Formula & Space group & Functional & Result \\
\hline
Ca$_3$Mg$_7$Pd$_4$ & C2/m & r2SCAN & Ca 3d partial density of states at the Fermi level per eV per Ca atom 0.47; Pd 4d partial density of states at the Fermi level per eV per Pd atom 0.10 \\
Y$_6$ZnSi$_2$ & Immm & r2SCAN & Y 4d partial density of states at the Fermi level per eV per Y atom 0.66; Zn 3d partial density of states at the Fermi level per eV per Zn atom 0.015; Si 3p partial density of states at the Fermi level per eV per Si atom 0.15 \\
La$_8$Ir$_3$Au$_3$N & R$\bar{3}$m & r2SCAN & La 5d partial density of states at the Fermi level per eV per La atom 0.57; La 4f partial density of states at the Fermi level per eV per La atom 0.071; Ir 5d partial density of states at the Fermi level per eV per Ir atom 0.094; Au 5d partial density of states at the Fermi level per eV per Au atom 0.033; N 2p partial density of states at the Fermi level per eV per N atom 0.14 \\
CaFeRhGe$_2$ & I$\bar{4}$m2 & r2SCAN & Ca 3d partial density of states at the Fermi level per eV per Ca atom 0.17; Fe 3d partial density of states at the Fermi level per eV per Fe atom 0.74; Rh 4d partial density of states at the Fermi level per eV per Rh atom 0.40; Ge 4s partial density of states at the Fermi level per eV per Ge atom 0.022; Ge 4p partial density of states at the Fermi level per eV per Ge atom 0.19 \\
Zr$_3$Ag$_2$Zn & P4/mmm & r2SCAN & Zr 4d partial density of states at the Fermi level per eV per Zr atom 1.01; Ag 4d partial density of states at the Fermi level per eV per Ag atom 0.087; Zn 3d partial density of states at the Fermi level per eV per Zn atom 0.008 \\
MnNi$_2$Rh & I$\bar{4}$m2 & r2SCAN & Mn 3d partial density of states at the Fermi level per eV per Mn atom 0.47; Ni 3d partial density of states at the Fermi level per eV per Ni atom 1.06; Rh 4d partial density of states at the Fermi level per eV per Rh atom 0.97 \\
Y$_3$CuZn & Cmcm & r2SCAN & Y 4d partial density of states at the Fermi level per eV per Y atom 0.88; Cu 3d partial density of states at the Fermi level per eV per Cu atom 0.13; Zn 3d partial density of states at the Fermi level per eV per Zn atom 0.014 \\
TiSbS2 & C2/c & r2SCAN & Ti 3d partial density of states at the Fermi level per eV per Ti atom 1.18; Sb 5s partial density of states at the Fermi level per eV per Sb atom 0.045; Sb 5p partial density of states at the Fermi level per eV per Sb atom 0.46; S 3p partial density of states at the Fermi level per eV per S atom 0.11 \\
Ca$_2$ScRh$_7$As$_3$ & I$\bar{4}$m2 & r2SCAN & Ca 3d partial density of states at the Fermi level per eV per Ca atom 0.24; Sc 3d partial density of states at the Fermi level per eV per Sc atom 0.70; Rh 4d partial density of states at the Fermi level per eV per Rh atom 0.77; As 4s partial density of states at the Fermi level per eV per As atom 0.047; As 4p partial density of states at the Fermi level per eV per As atom 0.46 \\
LaMn$_4$Ge$_6$ & Cm & r2SCAN & La 5d partial density of states at the Fermi level per eV per La atom 0.29; La 4f partial density of states at the Fermi level per eV per La atom 0.068; Mn 3d partial density of states at the Fermi level per eV per Mn atom 0.51; Ge 4s partial density of states at the Fermi level per eV per Ge atom 0.021; Ge 4p partial density of states at the Fermi level per eV per Ge atom 0.18 \\
Pt$_4$BiP & C2/m & r2SCAN & Pt 5d partial density of states at the Fermi level per eV per Pt atom 0.31; Bi 6s partial density of states at the Fermi level per eV per Bi atom 0.007; Bi 6p partial density of states at the Fermi level per eV per Bi atom 0.31; P 3p partial density of states at the Fermi level per eV per P atom 0.22 \\
LaPdAg$_2$ & Cmcm & r2SCAN & La 5d partial density of states at the Fermi level per eV per La atom 0.71; La 4f partial density of states at the Fermi level per eV per La atom 0.081; Pd 4d partial density of states at the Fermi level per eV per Pd atom 0.13; Ag 4d partial density of states at the Fermi level per eV per Ag atom 0.035 \\
NiAgSn$_6$ & R$\bar{3}$ & r2SCAN & Ni 3d partial density of states at the Fermi level per eV per Ni atom 0.32; Ag 4d partial density of states at the Fermi level per eV per Ag atom 0.040; Sn 5s partial density of states at the Fermi level per eV per Sn atom 0.069; Sn 5p partial density of states at the Fermi level per eV per Sn atom 0.38 \\
BaPd$_4$In$_6$ & I$\bar{4}$2m & r2SCAN & Ba 5d partial density of states at the Fermi level per eV per Ba atom 0.71; Pd 4d partial density of states at the Fermi level per eV per Pd atom 0.21; In 5s partial density of states at the Fermi level per eV per In atom 0.068; In 5p partial density of states at the Fermi level per eV per In atom 0.64 \\
YGeSe & P4/nmm & r2SCAN & Y 4d partial density of states at the Fermi level per eV per Y atom 0.33; Ge 4s partial density of states at the Fermi level per eV per Ge atom 0.033; Ge 4p partial density of states at the Fermi level per eV per Ge atom 0.43; Se 4p partial density of states at the Fermi level per eV per Se atom 0.066 \\
La$_2$VAgN & P4/mmm & r2SCAN & La 5d partial density of states at the Fermi level per eV per La atom 0.60; La 4f partial density of states at the Fermi level per eV per La atom 0.065; V 3d partial density of states at the Fermi level per eV per V atom 0.54; Ag 4d partial density of states at the Fermi level per eV per Ag atom 0.073; N 2p partial density of states at the Fermi level per eV per N atom 0.030 \\